formula & space group & functional & result \\
\hline
Sn2GeSiTe8 & Pmmm & r2SCAN & unit-cell volume (12 atoms) 392.4 Å³ \\
monoclinic InErCs2Br6 & C2/c & r2SCAN+rVV10 & unit-cell volume 2951 Å³; number of formula units Z 8 \\